With DFT (r2SCAN), we obtain for Ra3LaO4 (C2/m) a volume of the conventional unit cell of 344.2 Å³ and a number of atoms in the cell of 16.
With r²SCAN+U, we obtain for Mn6Li16SeO23 (No. 8) a unit cell volume (Z = 2) of 824.3 Å³.
Calculations on In2CaP2 (No. 166) with PET-OMat-S+D3(BJ) (machine-learned potential) yield a cell volume V (hexagonal axes, 15 atoms) of 364.3 Å³.
With PET-MAD-S 1.6 (machine-learned potential), we obtain for half-Heusler IrNbGe (No. 216) a cell volume (12 atoms) of 217.5 Å³ and a volume per atom of 18.12 Å³.
With PET-OMat-S (machine-learned potential), we obtain for InYN2 (No. 8) a conventional cell volume (24 atoms) of 333.4 Å³.
With DFT (r2SCAN), we obtain for Sn4AgMg5 (No. 123) a unit-cell volume (10 atoms) of 224.3 Å³.
Calculations on Cu2Ni3Co2 (No. 160) with DFT (PBE) yield a volume of the conventional unit cell (hexagonal axes, 21 atoms) of 234.7 Å³ and a volume per atom of 11.17 Å³.
Calculations on C6H11AuCl2S3 (No. 19) with r²SCAN+D3(BJ)-ATM yield a unit cell volume of 1122 Å³ and a number of formula units Z of 4.
Calculations on Ti2ZrHfN4 (No. 139) with N12 yield a volume of the conventional unit cell of 167.1 Å³ and a number of formula units Z of 2.
With DFT (r2SCAN), we obtain for Ta4Ca5O15 (No. 165) a cell volume V (48 atoms) of 596.2 Å³.
With GFN1-xTB (tight binding), we obtain for MoWSSe3 (No. 156) a volume of the unit cell of 112.6 Å³, a number of formula units Z of 1 and a volume per atom of 18.76 Å³.
With HISS+SOC, we obtain for PdCoHf2Ge2 (No. 156) a volume of the unit cell of 96.64 Å³ and a number of formula units Z of 1.
Calculations on NiIrSi2 (No. 31) with PET-OMat-S (machine-learned potential) yield a unit cell volume of 108.3 Å³ and a number of atoms in the cell of 8.
With DFT-LDA, we obtain for Nb2Ta3MoC3 (No. 156) a cell volume (9 atoms) of 118.5 Å³.
With PET-OMat-S (machine-learned potential), we obtain for Ag2SnSeTe2 (Cmc21) a volume of the unit cell of 778.6 Å³, a number of formula units Z of 4 and a volume per atom of 32.44 Å³.
With revPBE, we obtain for rock-salt strontium telluride a unit cell volume of 313.2 Å³ and a number of atoms in the cell of 8.
Calculations on V2NiSi2 (P4/mbm) with r²SCAN-L yield a unit cell volume (Z = 2) of 125.2 Å³ and a volume per atom of 12.52 Å³.
Calculations on Pt8Na (No. 164) with DFT (r2SCAN) yield a volume of the unit cell (36 atoms) of 550.1 Å³ and a volume per atom of 15.28 Å³.
With PET-MAD-S 1.6 (machine-learned potential), we obtain for GaIn2Sb2P (No. 8) a volume of the unit cell (Z = 2) of 354.3 Å³.
With r²SCAN+rVV10, we obtain for CuMnO2F2 (Cmmm) a unit cell volume (12 atoms) of 133.1 Å³.
With CHGNet 0.3.0 (machine-learned potential), we obtain for lead iodide (No. 62) a unit cell volume (Z = 4) of 576.1 Å³.
With DFT (r2SCAN), we obtain for TmTa2Pt15Sn2 (I4/mmm) a conventional cell volume of 645.2 Å³, a number of formula units Z of 2 and a volume per atom of 16.13 Å³.
Calculations on Ga2CuPdSc4 (No. 166) with DFT (r2SCAN) yield a unit-cell volume (hexagonal axes) of 435.6 Å³ and a number of atoms in the cell of 24.
Calculations on zinc-blende indium antimonide with optB88-vdW yield a unit cell volume of 294.6 Å³ and a number of formula units Z of 4.
With DFT (r2SCAN), we obtain for Ba2LiRbSCl4 (No. 140) a unit cell volume of 1043 Å³, a number of formula units Z of 4 and a volume per atom of 28.97 Å³.
Calculations on Sn7Hf3O20 (No. 10) with hybrid DFT (HSE06) yield a cell volume (Z = 1) of 365.7 Å³.
With DFT-LDA, we obtain for In5As2Sb3 (No. 44) a volume of the conventional unit cell of 623.7 Å³, a number of formula units Z of 2 and a volume per atom of 31.18 Å³.
With DFT (PBEsol), we obtain for Sc6AsP2Sb2Bi (No. 12) a conventional cell volume of 519.7 Å³ and a number of formula units Z of 2.
Calculations on Cs2AgInCl6 double perovskite (Fm-3m) with DFT (PBE) yield a volume of the unit cell (Z = 4) of 1213 Å³ and a volume per atom of 30.32 Å³.
With DFT (r2SCAN), we obtain for YRbS2 (No. 166) a volume of the unit cell (hexagonal axes, 12 atoms) of 328.7 Å³ and a volume per atom of 27.39 Å³.
With DFT (r2SCAN), we obtain for ZrReTc (Imma) a cell volume V of 206.4 Å³ and a number of atoms in the cell of 12.
With DFT-LDA, we obtain for GaNi2Mo (No. 123) a unit cell volume of 47.74 Å³, a number of atoms in the cell of 4 and a volume per atom of 11.93 Å³.